DFT-r2SCAN predicts that CaFeIr (Imma) has a sizes of spin moments (with spin-orbit coupling, Fe) of 2.99 μB.
the Boltzmann equation for a metal (r²SCAN, scaled by Ziman's formula, with PBEsol's spin-orbit correction) gives Be4Pt5Na (Pmmm, #47) (spin-orbit: if heavy) a phonon-limited resistivity at 77 K by Ziman's formula in r2SCAN, with any correction for spin-orbit coupling of 2.28 μΩ cm.
r²SCAN+rVV10 gives C24H26Cl2N4O12 (P2/c, #13) a shear modulus of 8.5 GPa, a Young's modulus of 22.6 GPa, a Poisson ratio of 0.32, a density of 1.64 g/cm³, a hydrostatic bulk modulus of 15.7 GPa and a universal anisotropy index of 9.1.
r²SCAN+rVV10 gives Fr2NaEuI6 (Fm-3m) a field gradient Vzz (Fr) of -0.62 ×10²¹ V/m², a field gradient's asymmetry (Fr) of 0.00, a field gradient Vzz (Na) of 0.02 ×10²¹ V/m², a field gradient Vzz (I) of 11.3 ×10²¹ V/m², a field gradient's asymmetry (I) of 0.20 and a quadrupole coupling size (I) of 188 MHz.
r²SCAN + spin-orbit coupling gives holes in the valence band of MoLa2O6 (I41/acd, #142) a Seebeck coefficient at 900 K (doping 1e+18 per cm³) of 834 μV/K, a Seebeck coefficient at 900 K (doping 1e+19 per cm³) of 636 μV/K, a Seebeck coefficient at 900 K (doping 1e+20 per cm³) of 437 μV/K and a Seebeck coefficient at 900 K (doping 1e+21 per cm³) of 237 μV/K.
DFT-r2SCAN gives Fe4Nb4Si7 (I4/mmm, #139) a largest atomic moment of 1.62 μB, a magnetisation of 0.00 T, a size of the spin polarisation at Fermi level of 0.00 % and a lead of parallel spins over the best other order of -23 meV per magnetic atom.
DFT-r2SCAN predicts that Ga9Ni2Y3 (Immm, #71) (remark: metallic, and in good metals electrons carry most of the heat) has a bulk over shear modulus of 1.47, a longitudinal sound speed of 5.10 km/s, a transverse sound speed of 3.05 km/s, a mean sound speed of 3.37 km/s, a Debye temperature of 387 K and a minimum lattice thermal conductivity of 0.93 W/(m K).
DFT-r2SCAN predicts that half-Heusler TiPtGe (F-43m) (remark: without LO-TO splitting) has a highest zone-center phonon frequency of 249 cm⁻¹.
DFT-r2SCAN gives antimony-121 Mössbauer spectra of HfFeSbO6 (P42nm, #102) an isomer shift against InSb (Sb) of 8.28 mm/s, a quadrupole coupling (Sb) of 1.86 mm/s, a field gradient Vzz (Sb) of -4.23 ×10²¹ V/m² and a field gradient's asymmetry (Sb) of 0.01.
DFT-r2SCAN gives GaPd3Mg (Cmcm, #63) an electrons per atom (filled shells, Pd 4d) of 9.4, a band centre from the Fermi level (filled shells, Pd 4d) of -3.15 eV, an electrons per atom (filled shells, Ga 4s) of 1.2, a band centre from the Fermi level (filled shells, Ga 4s) of -7.26 eV, an electrons per atom (filled shells, Ga 4p) of 2.4 and a band centre from the Fermi level (filled shells, Ga 4p) of -3.74 eV.
r²SCAN+rVV10 gives EuRbSiS4 (P212121, #19) a shear modulus of 13.1 GPa, a Young's modulus of 33.2 GPa, a Poisson ratio of 0.27, a density of 3.58 g/cm³, a hydrostatic bulk modulus of 24.1 GPa and a universal anisotropy index of 0.70. As measured, EuRbSiS4 (orthorhombic) has a density of 3.628 g/cm³ (X-ray density).
r²SCAN+rVV10 gives barberiite (NH4BF4) a hole mass (along a) of 20 m_e, a hole mass (along c) of 22 m_e and a hole mass (along b) of 29 m_e.